DFT results

With r2SCAN meta-GGA, we obtain for Sb in place of Ge or Si at the interface of Ge on Si(110) (0.8×10¹⁴ per cm²) an energy of segregation from the silicon interior to the interface of 0.00 eV and an energy of segregation from the germanium interior to the interface of 0.00 eV.